DFT results

[r²SCAN+rVV10 with HSE06 band edges] InBr3 (space group R-3), Zn on In's site: charge-state transition level (+1/0) referenced to the VBM = 0.68 eV, charge-state transition level (+1/0) under the CBM = 3.12 eV, charge-state transition level (0/−1) referenced to the VBM = 0.92 eV, charge-state transition level (0/−1) under the CBM = 2.88 eV
[HSE] MgCd2ZnO4 (space group Imma), H interstitial defect (H_i): charge-state transition level (+1/0) referenced to the VBM = 1.92 eV, charge-state transition level (+1/0) under the CBM = 0.00 eV